First-principles data

At the r2SCAN level, tetragonal Ru$_2$MgB$_2$ [P4/mbm, tetragonal] shows an average partial charge on magnesium by Bader partitioning of 1.62 e, an average partial charge on ruthenium by Bader partitioning of -0.46 e and an average partial charge on boron by Bader partitioning of -0.35 e.